compound, space group, functional, cell volume [Å³], number of formula units Z
RbKCd2As2, C2/m, DFT (PBEsol), 364.6, 2